compound, symmetry, theory, result
C15 Be2Nb, -, r2SCAN+rVV10, conventional cell volume 277.2 Å³; number of atoms in the cell 24
tetragonal Hf-Ir compound Hf2Ir, No. 140, DFT (r2SCAN), conventional cell volume 238.1 Å³; number of atoms in the cell 12
orthorhombic magnesium aluminate, No. 63, DFT (PBEsol), conventional cell volume (28 atoms) 239.9 Å³
GeSiSb2Cl2, Pmm2, r2SCAN+D3(BJ), conventional cell volume 177.4 Å³; number of formula units Z 1